Task: estimate the r2SCANh result for K2CuTaSe4 [Fddd].
Answer: unit cell volume 1895 Å³ and number of atoms in the cell 64

Q: What does DFT (LDA) give for FeSn [P6/mmm]?
A: The unit cell volume (6 atoms) is 98.64 Å³ and the volume per atom is 16.44 Å³.

Task: estimate the r2SCANh result for Cd3ZnSe4 [Amm2].
Answer: unit cell volume 433.9 Å³, number of formula units Z 2 and volume per atom 27.12 Å³

Task: estimate the DFT (PBEsol) result for Ba3Sr3Te2Se4 [C2].
Answer: unit cell volume (24 atoms) 833.3 Å³

Q: What does WC give for spinel MgSc2S4?
A: The unit cell volume is 1198 Å³ and the number of atoms in the cell is 56.

Q: What does DFT (PBEsol) give for corundum-type Fe2O3?
A: The unit cell volume (hexagonal axes) is 285.9 Å³, the number of atoms in the cell is 30 and the volume per atom is 9.530 Å³.

Task: estimate the r2SCAN+rVV10 result for Cu2Be13Te14 [P222_1].
Answer: unit cell volume 1275 Å³ and number of atoms in the cell 58

Task: estimate the PET-OMAD-S (machine-learned potential) result for Ba2OsH6 [Fm-3m].
Answer: unit cell volume (36 atoms) 507.5 Å³ and volume per atom 14.10 Å³